Simulation summary

Within r2SCAN, Sm3SbO7 [Cmcm] is found to have a phonon cutoff frequency of 757 cm⁻¹, an average phonon frequency of 326 cm⁻¹, an equivalent Debye temperature for the first phonon frequency moment of 626 K, a maximum phonon gap width Δω_max of 6 cm⁻¹, a zero-point vibrational energy (ZPVE) of 60.7 meV atom⁻¹ and a specific heat at constant volume at 298 K of 0.317 J/(g K).
ZnS2O6·6H2O [P-1] was studied in r²SCAN+rVV10, where its phonon cutoff frequency equals 3684 cm⁻¹, its highest LO phonon frequency at Γ equals 3683 cm⁻¹, its average phonon frequency equals 994 cm⁻¹, its equivalent Debye temperature for the first phonon frequency moment equals 1907 K, its maximum phonon gap width Δω_max equals 1864 cm⁻¹ and its zero-point vibrational energy (ZPVE) equals 184.9 meV atom⁻¹.